compound & symmetry & method & result \\
\hline
Ti$_2$MoAl$_3$ & No. 65 & hybrid DFT (HSE06) & unit cell volume (12 atoms) 186.4 Å³; volume per atom 15.53 Å³ \\
Cd$_2$SiO$_4$ & No. 62 & DFT (r2SCAN) & volume of the conventional unit cell 434.6 Å³; number of atoms in the cell 28 \\
ScRhS$_3$ & No. 12 & DFT (r2SCAN) & cell volume V 384.6 Å³; number of formula units Z 4; volume per atom 19.23 Å³ \\
ScTa$_3$Nb$_5$ & No. 44 & DFT (r2SCAN) & unit cell volume 333.9 Å³; number of formula units Z 2 \\
Ga$_4$Al$_3$N$_4$As$_3$ & No. 8 & DFT-PBEsol & conventional cell volume (28 atoms) 422.6 Å³ \\
TaNiB2 & Pnma & DFT (r2SCAN) & conventional cell volume 151.5 Å³; number of formula units Z 4; volume per atom 9.470 Å³ \\
Ga$_2$Al$_2$PSb$_3$ & No. 160 & DFT (r2SCAN) & cell volume (hexagonal axes) 647.4 Å³; number of formula units Z 3; volume per atom 26.97 Å³ \\
Pb$_2$Si$_2$Se$_3$Te$_3$ & No. 8 & DFT (LDA) & unit-cell volume 528.9 Å³; number of formula units Z 2; volume per atom 26.44 Å³ \\
TiZr$_2$C$_2$ & No. 71 & HSE12 & volume of the conventional unit cell (Z = 2) 141.9 Å³ \\
K2Tl8Se5 & P1 & r2SCAN+rVV10 & unit-cell volume (Z = 1) 469.2 Å³ \\
Mo$_3$VS$_7$Te & No. 6 & optPBE-vdW & unit cell volume 233.9 Å³; number of atoms in the cell 12 \\
AuCu3-type ScIn$_3$ & No. 221 & DFT (r2SCAN) & volume of the unit cell 90.17 Å³; number of formula units Z 1 \\
BaSrTiVO6 & Pmmm & PET-OMat-S (machine-learned potential) & unit cell volume 125.4 Å³; number of atoms in the cell 10 \\
YAu$_2$Al$_2$ & No. 139 & DFT (LDA) & volume of the unit cell 189.0 Å³; number of formula units Z 2 \\
Ag$_2$BeSnS$_4$ & No. 121 & DFT (r2SCAN) & unit-cell volume (16 atoms) 338.1 Å³ \\
ordered CuIn$_{0.5}$Ga$_{0.5}$Te$_2$ & No. 121 & DFT-PBEsol & unit cell volume (16 atoms) 450.2 Å³ \\
Pd$_3$Au & No. 139 & DFT (LDA) & unit cell volume 118.7 Å³; number of atoms in the cell 8; volume per atom 14.83 Å³ \\
LiCu3Sn3O8 & R-3m & DFT (r2SCAN) & unit cell volume (hexagonal axes, Z = 3) 594.5 Å³ \\
Ga$_2$AlSb$_2$As & No. 156 & revTPSS & volume of the conventional unit cell (Z = 2) 322.8 Å³; volume per atom 26.90 Å³ \\
Al$_2$SnO$_4$ & No. 8 & DFT (r2SCAN) & unit cell volume 381.6 Å³; number of atoms in the cell 28; volume per atom 13.63 Å³ \\
IrIBr$_2$ & No. 5 & rVV10 & unit cell volume (16 atoms) 472.6 Å³ \\
Li2TaAsO6 & R3 & CHGNet 0.3.0+D3(BJ) (machine-learned potential) & unit-cell volume (hexagonal axes, 30 atoms) 308.3 Å³ \\
CsK$_3$F$_4$ & No. 221 & DFT-PBE & unit-cell volume 179.5 Å³; number of formula units Z 1; volume per atom 22.43 Å³ \\
BaSiF$_6$ & No. 225 & SevenNet-0 (machine-learned potential) & unit-cell volume (Z = 4) 651.0 Å³ \\